r2SCAN meta-GGA run on Mg₅ZnO₆ in R32, biaxially strained by -0.5% in the (0001) plane finished: cell volume per atom = 10.9 Å³/atom
r2SCAN meta-GGA run on NaTl(SeO₄)₂ in C2/m finished: cell volume per atom = 14.7 Å³/atom